DFT results

When W2RuAl in I4/mmm is calculated with SevenNet-l3i5 (machine-learned potential) (remark: without LO-TO splitting), the highest-frequency Γ mode without LO–TO splitting is 298 cm⁻¹.